First-principles data

With r²SCAN+rVV10, we obtain for the neutral point defect V_Te in Ti₃Te₄ [C2/m, no. 12] (site 4i at 0.36 0 0.03, Te-rich) a unrelaxed formation energy of 3.73 eV.

With DFT (r2SCAN), we obtain for the neutral point defect V_S in chalcopyrite copper gallium disulfide (S-rich) a unrelaxed formation energy of 3.95 eV and a change of net moment of 0.0 μB.